First-principles data

1. 4H-SiC, P on the Si site complexed with Al on the Si site: HSE06 Eb (Al_Si⁻¹ + P_Si⁺¹ -> (Al_Si–P_Si)⁰, isolated defects minus complex) 0.50 eV
2. RbClO4 [Pnma]: r2SCAN static εr 5
3. Bi2Se3(0001) deposited on Sr4As2O(001): r²SCAN+rVV10 work of separation (WoS) 0.545 J m-2, shortest interfacial contact distance 3.20 Å, dipole-induced potential shift at the interface 1.10 eV
4. CaLaMg4 [Imm2]: r2SCAN shortest Mg–Mg distance 2.97 Å, minimum calcium–magnesium bond distance d_min 3.47 Å, minimum lanthanum–magnesium bond distance d_min 3.49 Å
5. RhPdCuSn [F-43m]: r2SCAN ⟨q_Bader⟩(Rh) -0.55 e, ⟨q_Bader⟩(Pd) -0.45 e, ⟨q_Bader⟩(Cu) 0.22 e, ⟨q_Bader⟩(Sn) 0.78 e
6. Mg7S2Se3Te2 [R3m], (0001) biaxial strain, ε = +1%: r2SCAN theoretical bandgap 2.1 eV
7. Ag2SeO4 [Fddd]: r²SCAN+rVV10 total magnetic moment per atom 0.0 μB per atom
8. La3SbS6 [Cmc21], Sn on the Sb site, at the chemical potential limit most favorable to the defect: r²SCAN+rVV10 with HSE06 band edges defect formation energy of the +1 charge state for EF at the valence band edge -0.29 eV, defect formation energy of the 0 charge state for EF at the valence band edge 0.33 eV
9. ErYO2Te [P21/m]: r²SCAN shifted to the HSE06 gap (remark: 4f levels left out) photon energy at which the direct absorption coefficient reaches 1 μm⁻¹ 3.39 eV, theoretical absorption onset energy minus bandgap 0.79 eV, photon energy at which the direct absorption coefficient reaches 10 μm⁻¹ 4.00 eV, coefficient of direct absorption for 589 nm light 0.00 per μm, maximum theoretical PV efficiency for a 0.5-micrometer-thick absorber (direct absorption only) 1.4 %
10. Ho3Pt(001) slab [Pnma], top layer Pt, then Ho: r2SCAN scalar surface stress ½ Tr f (positive if tensile) -0.1 N/m
11. Ta3Mo5 [P4mm]: TM DOS near EF (about ±0.2 eV) 0.538 states/eV per atom
12. La3Zn2Al [P-3m1]: r2SCAN theoretical bandgap 0.0 eV